Simulation summary

According to r²SCAN+rVV10, GeTe2 (space group P-3m1) has a unit cell volume of 81.63 Å³ and a number of atoms in the cell of 3.
According to DFT-PBEsol, rock salt NSc has a unit-cell volume (Z = 4) of 89.03 Å³.
At the DFT-r2SCAN level, AgIn₆Pt (space group P6̄m2) (remark: doubtful: it relaxed to a cell whose proportions differ from the given one's by over 8%) shows a unit cell volume (Z = 1) of 194.5 Å³ and a volume per atom of 24.31 Å³.
According to SCAN, AgInZn (space group F4̄3m) has a unit cell volume (Z = 4) of 246.5 Å³.
At the DFT-PBEsol level, Pt₃Ta (space group Pmmn) shows a conventional cell volume (8 atoms) of 123.1 Å³ and a volume per atom of 15.39 Å³.
At the BEEF-vdW level, Cl₄CuRb₂ (space group Cmce) shows a volume of the unit cell (Z = 4) of 872.5 Å³.
At the PET-OMat-S+D3(BJ) (machine-learned potential) level, SiSSe (space group P3m1) shows a volume of the conventional unit cell of 59.44 Å³ and a number of formula units Z of 1.
According to PET-MAD-S 1.6 (machine-learned potential), AuSn (space group Cmmm) (remark: doubtful) has a unit-cell volume (Z = 2) of 86.35 Å³.
According to r²SCAN+rVV10, HfN₅Sc₅ (space group C2/m) has a volume of the unit cell (22 atoms) of 273.7 Å³.
At the DFT-r2SCAN level, Be₃₁C₁₆Cr (space group I4̄3m) shows a cell volume V of 669.1 Å³ and a number of formula units Z of 2.
According to DFT-HSE06, Ca2Fe2O5 (space group Ima2) has a unit cell volume of 446.0 Å³, a number of atoms in the cell of 36 and a volume per atom of 12.39 Å³.
At the PET-OMAD-S (machine-learned potential) level, AsGa₄PSb₂ (space group R3m) shows a unit cell volume (hexagonal axes) of 595.8 Å³, a number of formula units Z of 3 and a volume per atom of 24.82 Å³.
According to MACE-MPA-0 (machine-learned potential), LaGd2Al3Te6 (space group P1) has a unit cell volume (Z = 1) of 339.1 Å³.
At the r²SCAN+rVV10 level, CO₆Si₂ (space group Pmn2₁) shows a unit cell volume (Z = 2) of 221.6 Å³ and a volume per atom of 12.31 Å³.
According to MACE-MPA-0 (machine-learned potential), MgInAlO4 (space group Imma) has a unit cell volume (28 atoms) of 321.6 Å³.
According to DFT-PBEsol, WMo2Si6 (space group C222) has a unit cell volume of 238.2 Å³ and a number of formula units Z of 2.
According to DFT-r2SCAN, Ba₃CS (space group P1̄) has a unit-cell volume of 3962 Å³ and a number of atoms in the cell of 100.
At the rVV10 level, TiW₇ (space group Im3̄m) shows a unit cell volume of 260.5 Å³ and a number of formula units Z of 2.
At the PET-OMat-S (machine-learned potential) level, KTiTe2 (space group R3m) shows a volume of the conventional unit cell (hexagonal axes) of 366.2 Å³, a number of atoms in the cell of 12 and a volume per atom of 30.52 Å³.
According to r²SCAN+U, O₁₃P₃W₂ (space group P1̄) has a conventional cell volume of 522.4 Å³ and a number of atoms in the cell of 36.
According to r²SCAN+rVV10, AgK₂S₄Sb (space group I4̄) has a cell volume V (Z = 2) of 441.6 Å³.
At the DFT-PBEsol level, ordered Mo₀.₇₅W₀.₂₅Pt₂ (space group Immm) shows a volume of the unit cell of 362.6 Å³, a number of atoms in the cell of 24 and a volume per atom of 15.11 Å³.
According to DFT-PBEsol, Na₂Te (space group P4/nmm) has a cell volume of 176.0 Å³, a number of atoms in the cell of 6 and a volume per atom of 29.33 Å³.
At the DFT-r2SCAN level, IrRh₂Sn₃Y₃ (space group P6̄2m) shows a conventional cell volume (9 atoms) of 189.9 Å³.
According to DFT (LDA), vacancy-ordered double perovskite Br₆Rb₂Sn (space group Fm3̄m) has a cell volume (Z = 4) of 1102 Å³.
At the PBE0 level, AlAsO₃ (space group Pnma) shows a unit cell volume (20 atoms) of 196.0 Å³.
At the DFT-PBEsol level, Al₂LaSc (space group Fm3̄m) shows a unit cell volume (Z = 4) of 360.2 Å³.
At the r²SCAN+U level, Cr₂F₆Na (space group P2₁) shows a unit cell volume (18 atoms) of 231.8 Å³.
According to DFT-r2SCAN, Fe4Co3Pt (space group Im-3m) has a cell volume (16 atoms) of 195.8 Å³.
According to PET-OMAD-S (machine-learned potential), YTaC2 (space group R-3m) has a unit cell volume (hexagonal axes) of 153.8 Å³ and a number of formula units Z of 3.
According to DFT-r2SCAN, Mg₃Pt₂ (space group C2/m) has a cell volume V (Z = 2) of 183.5 Å³.
At the DFT-PBEsol level, CdSTe₄Zn₄ (space group I4̄) shows a unit-cell volume of 539.0 Å³, a number of formula units Z of 2 and a volume per atom of 26.95 Å³.